Calculated properties

With r2SCAN, we obtain for hexagonal GaScZn3BaO7 (P6_3mc) a mean Bader charge (Ba) of 1.62 e, a mean Bader charge (Zn) of 1.26 e, a mean Bader charge (Sc) of 2.14 e, a mean Bader charge (Ga) of 1.88 e and a mean Bader charge (O) of -1.35 e.
Calculations on La2HBr3 (C2/m) with HSE06 yield a sizes of the largest moments within atomic spheres (La) of 0.11 μB.
Calculations on the Se_P defect in monoclinic Pt2BaP3 (P2_1/c) (Wyck. 4e, frac. coords 0.07 0.12 0.57, defect's lowest-energy growth limit) with r2SCAN with HSE06 band edges yield a formation energy with Fermi level at valence band top (charge +1) of 1.08 eV and a formation energy with Fermi level at valence band top (charge 0) of 1.54 eV.
Calculations on tetragonal ZnCu2Ti3 (P4/mmm) with r2SCAN yield a computed band gap of 0.00 eV.